Computed values

Ce2Si2IBr (space group P3m1) was studied in r2SCAN+rVV10, where its energy above the ground-state hull equals 1 meV per atom, its cohesive energy equals 4.84 eV per atom, its DOS(E$_{F}$) equals 0.42 per eV per atom, its bare Sommerfeld coefficient equals 5.88 mJ/(mol K²), its density ρ equals 5.38 g/cc and its energy of formation including the spin-orbit interaction equals -1.286 eV per atom.

Within r²SCAN, SrCu6P2 (space group P4/mmm) is found to have a phonon contribution to the entropy (T = 50 K) of 37.8 J/(mol K), a phonon contribution to the entropy (T = 100 K) of 111.6 J/(mol K), a phonon contribution to the entropy (T = 200 K) of 230.4 J/(mol K), a phonon contribution to the entropy (T = 298 K) of 311.4 J/(mol K), a phonon contribution to the entropy (T = 600 K) of 462.6 J/(mol K) and a phonon contribution to the entropy (T = 1000 K) of 576.0 J/(mol K).

monoclinic Sr$_{3}$LaPt$_{2}$ (space group C2/m) was studied in r²SCAN, where its energy above the ground-state hull equals 29 meV per atom, its cohesive energy equals 4.22 eV per atom, its DOS(E$_{F}$) equals 0.56 per eV per atom, its bare Sommerfeld coefficient equals 7.86 mJ/(mol K²), its density ρ equals 6.06 g/cc and its energy of formation including the spin-orbit interaction equals -0.742 eV per atom.

Within r²SCAN, Ti3PdPt2ZnIn2 (space group Amm2) is found to have an energy above the ground-state hull of 31 meV per atom, a cohesive energy of 4.64 eV per atom, a DOS(E$_{F}$) of 0.29 per eV per atom, a bare Sommerfeld coefficient of 6.12 mJ/(mol K²), a density ρ of 10.4 g/cc and an energy of formation including the spin-orbit interaction of -0.664 eV per atom.

orthorhombic SrCo$_{4}$RhP$_{2}$ (space group Immm) was studied in PBEsol+DMFT, where its Sommerfeld coefficient γ equals 27.232 mJ/(mol K²).

orthorhombic V$_{3}$Ag$_{2}$ (space group Fmmm) was studied in PBEsol+DMFT, where its Sommerfeld coefficient γ equals 13.710 mJ/(mol K²).

orthorhombic Cu$_{2}$HfGe (space group Cmcm) was studied in r²SCAN, where its energy above the ground-state hull equals 93 meV per atom, its cohesive energy equals 4.83 eV per atom, its DOS(E$_{F}$) equals 0.31 per eV per atom, its bare Sommerfeld coefficient equals 2.92 mJ/(mol K²), its density ρ equals 10.6 g/cc and its energy of formation including the spin-orbit interaction equals -0.317 eV per atom.

Within PBEsol+DMFT, cubic Nb$_{3}$W$_{5}$ (space group Im$\bar{3}$m) is found to have a Sommerfeld coefficient γ of 8.936 mJ/(mol K²).

monoclinic ZnSnAsP (space group Cc) was studied in r²SCAN, where its phonon contribution to the entropy (T = 50 K) equals 16.0 J/(mol K), its phonon contribution to the entropy (T = 100 K) equals 45.2 J/(mol K), its phonon contribution to the entropy (T = 200 K) equals 95.2 J/(mol K), its phonon contribution to the entropy (T = 298 K) equals 130.4 J/(mol K), its phonon contribution to the entropy (T = 600 K) equals 196.8 J/(mol K) and its phonon contribution to the entropy (T = 1000 K) equals 247.2 J/(mol K).

Within r²SCAN, cubic V$_{6}$MnNi (space group Pm$\bar{3}$) is found to have an energy above the ground-state hull of 21 meV per atom, a cohesive energy of 4.61 eV per atom, a DOS(E$_{F}$) of 0.88 per eV per atom, a bare Sommerfeld coefficient of 16.56 mJ/(mol K²) and a density ρ of 6.87 g/cc.

Within PBEsol+DMFT, trigonal Ni$_{2}$Sn$_{3}$ (space group P$\bar{3}$m1) is found to have a Sommerfeld coefficient γ of 6.715 mJ/(mol K²).

CaNi9Si3 (space group C2/m) was studied in r²SCAN, where its energy above the ground-state hull equals 73 meV per atom, its cohesive energy equals 4.83 eV per atom, its DOS(E$_{F}$) equals 0.53 per eV per atom, its bare Sommerfeld coefficient equals 16.4 mJ/(mol K²) and its density ρ equals 7.08 g/cc.